DFT results

## Ga4Te3Se (Pm)
MS-B86bl results
remark: doubtful: it includes the strain energy of another functional's geometry
energy of mixing ΔE_mix (reference states: GaSe and GaTe, both in space group R3m): 13.74 meV atom⁻¹